Computed values

1. InHfTaO$_6$ in P-31c, No. 163: r²SCAN one-dimensional rms displacement of In atoms at 298 K 0.064 Å, one-dimensional rms displacement of Hf atoms at 298 K 0.067 Å, one-dimensional rms displacement of Ta atoms at 298 K 0.061 Å, one-dimensional rms displacement of O atoms at 298 K 0.074 Å
2. iodide of Millon's base (Hg$_2$NI), cell parameters taken from Hg$_2$NBr: HSE calculated electronic band gap 1.78 eV
3. SrMg$_2$F$_6$ in P-31m, No. 162: r²SCAN electron–LO-phonon coupling constant α$_e$ 4.49, polaron binding energy for electrons 227 meV, polaronic electron mass 1.7 m_e, Fröhlich coupling constant α for holes 18.8, effective LO phonon energy ħω_LO 47 meV
4. HfVP in P-62m, No. 189: GGA-PBEsol (remark: without LO-TO splitting) highest-frequency Γ mode without LO–TO splitting 427 1/cm
5. Ni$_2$IrPd in Pmmm, No. 47: r²SCAN magnetic moment per atom 0.00 μB per atom
6. Li$_8$MnCr(PO$_4$)$_2$P$_2$ (101) surface in P-4, No. 81: r²SCAN (remark: perhaps lowered by a distortion) surface formation energy 0.91 J m-2
7. MoPt$_3$NiSi$_7$ in Pmm2, No. 25: GGA-PBEsol electronic density of states near the Fermi level (within about 0.4 eV) 0.498 states/eV per atom
8. BiNiAtO6 in P-31c: r²SCAN+U formation energy relative to the convex hull 83 meV per atom, crystallographic density D$_x$ 7.82 g/cc, SOC-corrected formation energy -0.666 eV atom⁻¹
9. BaGeP2 in I-42d: r²SCAN orientationally averaged effective hole mass (harmonic average) 0.406 m_e
10. PdTiO$_4$ in Cmmm, No. 65: r²SCAN mean phonon frequency ⟨ω⟩ for Pd atoms 273 1/cm, mean phonon frequency ⟨ω⟩ for Ti atoms 258 1/cm, mean phonon frequency ⟨ω⟩ for O atoms 463 1/cm
11. NaYbSiO4 in Pnma, at 600 K: r²SCAN grain-interior phonon thermal conductivity parallel to a at 100 nm grain size 1.9 W/m·K, grain-interior phonon thermal conductivity parallel to b at 100 nm grain size 2.6 W/m·K, grain-interior phonon thermal conductivity parallel to c at 100 nm grain size 2.1 W/m·K
12. monoclinic zirconia in P2$_1$/c, No. 14, yttrium–yttrium complex ($\mathrm{Y_{Zr}}$–$\mathrm{Y_{Zr}}$): PBE0 (remark: the host may rearrange around Y_Zr–Y_Zr(+2); the host may rearrange around Y_Zr–Y_Zr(+1)) double donor level (+2/+1) above E$_v$ 0.65 eV
13. Bi4Al7CrO18 in P2: r²SCAN+U C11 181 GPa, C12 62.3 GPa, C13 88.1 GPa, C22 253 GPa, C23 69.6 GPa, C33 206 GPa
14. C2H5NaO6P2Zn in P21/c: r²SCAN+rVV10 ΔE$_f$ -1.41 eV atom⁻¹
15. NaLiSi2O5·2H2O in C2/c: r²SCAN hole effective mass at 3° from the normal to the bc plane 2.4 m_e, b-axis hole mass m$_h$,b 5.3 m_e, hole effective mass at 3° from the c axis 14 m_e
16. BaMn$_2$FeH$_8$ in P-3, No. 147: r²SCAN Mn quadrupolar coupling magnitude 0.605 MHz, highest Mn NQR frequency 0.182 MHz, zz component of the Fe electric-field-gradient tensor in its principal axis system -1.91 ×10²¹ V/m², iron electric field gradient (EFG) asymmetry parameter 0.00